Simulation summary

r²SCAN predicts that intermetallic LaPtCu2Ga2 [#65] has an average QTAIM atomic volume of La of 21.4 Å^3, an average QTAIM atomic volume of Pt of 23.5 Å^3, an average QTAIM atomic volume of Cu of 14.8 Å^3 and an average QTAIM atomic volume of Ga of 14.5 Å^3.
r²SCAN gives the sodium copper hafnium selenide NaCuHf2Se5 [#63] an average QTAIM atomic volume of Na of 10.1 Å^3, an average QTAIM atomic volume of Cu of 13.6 Å^3, an average QTAIM atomic volume of Hf of 13.1 Å^3 and an average QTAIM atomic volume of Se of 32.7 Å^3.
r²SCAN gives intermetallic MnIr5Al4 [#123] an average QTAIM atomic volume of Mn of 9.5 Å^3, an average QTAIM atomic volume of Ir of 21.9 Å^3 and an average QTAIM atomic volume of Al of 4.1 Å^3.
r2SCAN+U predicts that BaEuFe2O5 [P4/mmm] has an average QTAIM atomic volume of Ba of 21.5 Å^3, an average QTAIM atomic volume of Eu of 15.2 Å^3, an average QTAIM atomic volume of Fe of 9.2 Å^3 and an average QTAIM atomic volume of O of 12.6 Å^3.
r²SCAN predicts that intermetallic Mg2Cu3In [#194] has an average QTAIM atomic volume of Mg of 6.5 Å^3, an average QTAIM atomic volume of Cu of 19.3 Å^3 and an average QTAIM atomic volume of In of 24.9 Å^3.
r2SCAN+U+rVV10 gives LiMn5Cl12 [C2/m] an average QTAIM atomic volume of Li of 3.7 Å^3, an average QTAIM atomic volume of Mn of 10.8 Å^3 and an average QTAIM atomic volume of Cl of 28.6 Å^3.
r2SCAN+rVV10 predicts that Sc5SbTe4 [I4/m] has an average QTAIM atomic volume of Sc of 12.5 Å^3, an average QTAIM atomic volume of Sb of 38.3 Å^3 and an average QTAIM atomic volume of Te of 37.8 Å^3.
r²SCAN gives the barium palladium phosphide BaPd8P2 [#12] an average QTAIM atomic volume of Ba of 22.7 Å^3, an average QTAIM atomic volume of Pd of 16.7 Å^3 and an average QTAIM atomic volume of P of 13.7 Å^3.
r²SCAN gives TaPdPt3 [C2/c] an average QTAIM atomic volume of Ta of 12.0 Å^3, an average QTAIM atomic volume of Pd of 14.5 Å^3 and an average QTAIM atomic volume of Pt of 16.9 Å^3.
r²SCAN predicts that the cobalt nickel arsenide CoNi14As [#38] has an average QTAIM atomic volume of Co of 10.2 Å^3, an average QTAIM atomic volume of Ni of 10.6 Å^3 and an average QTAIM atomic volume of As of 13.6 Å^3.
r²SCAN predicts that Li2Mg6Au [P-3m1] has an average QTAIM atomic volume of Li of 3.9 Å^3 and an average QTAIM atomic volume of Au of 56.1 Å^3.
r²SCAN predicts that intermetallic Ti2MnPd9 [#123] has an average QTAIM atomic volume of Ti of 9.5 Å^3, an average QTAIM atomic volume of Mn of 11.2 Å^3 and an average QTAIM atomic volume of Pd of 16.4 Å^3.
r2SCAN+rVV10 gives the potassium barium niobium selenide KBaNbSe4 [#11] an average QTAIM atomic volume of K of 22.6 Å^3, an average QTAIM atomic volume of Ba of 27.8 Å^3, an average QTAIM atomic volume of Nb of 15.6 Å^3 and an average QTAIM atomic volume of Se of 40.3 Å^3.
r2SCAN+rVV10 predicts that C12H13N3O6 [#4] has an average QTAIM atomic volume of C of 8.8 Å^3, an average QTAIM atomic volume of H of 5.0 Å^3, an average QTAIM atomic volume of O of 15.2 Å^3 and an average QTAIM atomic volume of N of 10.5 Å^3.
r²SCAN predicts that intermetallic Mg16MnAl12 [#8] has an average QTAIM atomic volume of Mg of 8.0 Å^3, an average QTAIM atomic volume of Mn of 25.8 Å^3 and an average QTAIM atomic volume of Al of 34.0 Å^3.
r²SCAN gives rhombohedral europium oxyfluoride an average QTAIM atomic volume of Eu of 14.8 Å^3, an average QTAIM atomic volume of O of 14.3 Å^3 and an average QTAIM atomic volume of F of 13.0 Å^3.